{"compound": "La3TbO6", "space_group": "R-3, rhombohedral", "method": "HSE06 with independent particles", "constringence from HSE06 hybrid-functional bands": 41.5, "electronic dielectric constant ε_∞ (HSE06, IPA)": 3.60, "linear absorption coefficient at a wavelength of 193 nm from HSE06 hybrid-functional bands [per μm]": 15.91}